1. WNi2Pd2 in #8: DFT (PBEsol) unit cell volume (Z = 2) 130.0 Å³
2. ReO3-type WO3: DFT (r2SCAN) unit cell volume (Z = 1) 54.71 Å³
3. HfCu4Zn in #216: DFT (PBEsol) unit cell volume (24 atoms) 316.8 Å³, volume per atom 13.20 Å³
4. Cs3Hg4 in Immm: r2SCAN+rVV10 unit cell volume 609.7 Å³, number of atoms in the cell 14
5. Rh2TiSn in #139: DFT (r2SCAN) unit cell volume (8 atoms) 124.1 Å³, volume per atom 15.51 Å³
6. cubic perovskite SrNbO3 in #221: DFT (PBEsol) unit cell volume (Z = 1) 64.87 Å³, volume per atom 12.97 Å³
7. WMo2Se2Te4 in #156: optB88-vdW unit cell volume (Z = 1) 232.6 Å³, volume per atom 25.85 Å³
8. K2CdSe2O6 in R-3m: DFT (PBEsol) unit cell volume (hexagonal axes, 33 atoms) 535.4 Å³, volume per atom 16.22 Å³
9. Ge6SSe3Te2 in C2/m: DFT (PBEsol) unit cell volume (Z = 2) 538.0 Å³, volume per atom 22.42 Å³
10. rock salt VO: MACE-MPA-0 (machine-learned potential) unit cell volume 88.30 Å³, number of atoms in the cell 8
11. Ag2Al2SeS3 in #5: DFT (r2SCAN) unit cell volume 351.3 Å³, number of formula units Z 2
12. Ag2SnTiTe4 in #42: DFT (PBEsol) unit cell volume (32 atoms) 1033 Å³
13. WMo in Cmmm: PET-MAD-S 1.6 (machine-learned potential) unit cell volume (4 atoms) 63.44 Å³
14. LiCdPtSn in #216: DFT (PBEsol) unit cell volume 275.6 Å³, number of atoms in the cell 16
15. KNa2Sb in #225: SCAN unit cell volume (Z = 4) 455.0 Å³
16. BeF2 in I-42d: DFT (r2SCAN) unit cell volume 150.0 Å³, number of formula units Z 4
17. Al3GaO6 in Pc: PET-OMat-S (machine-learned potential) unit cell volume (20 atoms) 177.3 Å³, volume per atom 8.863 Å³
18. MgV2Te2O10 in #2: DFT (r2SCAN) unit cell volume 181.8 Å³, number of formula units Z 1
19. NbSeS in #2: PBE+D3(BJ) unit cell volume 237.8 Å³, number of formula units Z 4
20. La2Ru3CoZn4 in P-4m2: DFT (r2SCAN) unit cell volume 183.7 Å³, number of atoms in the cell 10
21. ordered W0.75Mo0.25S2 in #25: HSE06+D3(BJ) unit cell volume 200.8 Å³, number of atoms in the cell 12
22. ZrPtS4 in C2/m: MACE-MPA-0+D3(BJ) (machine-learned potential) unit cell volume (48 atoms) 985.1 Å³
23. GaAl2PAs2 in #119: DFT (PBE) unit cell volume (12 atoms) 271.9 Å³
24. TaVS4 in C2/m: r2SCAN+D3(BJ) unit cell volume (Z = 4) 446.1 Å³, volume per atom 18.59 Å³